{"formula": "CsNaMnH6", "sg": "No. 216", "xc": "GGA-PBE", "unit cell volume (36 atoms) [Å³]": 601.2, "volume per atom [Å³]": 16.70}
{"formula": "ZrTiTe4Br4", "sg": "C2", "xc": "LDA", "unit-cell volume [Å³]": 535.9, "number of formula units Z": 2}
{"formula": "Ta3Co7NiAl", "sg": "No. 156", "xc": "PET-OMat-S (machine-learned potential)", "cell volume [Å³]": 149.6, "number of formula units Z": 1}
{"formula": "NbWS3Se", "sg": "P3m1", "xc": "SCAN+rVV10", "cell volume V [Å³]": 115.7, "number of atoms in the cell": 6}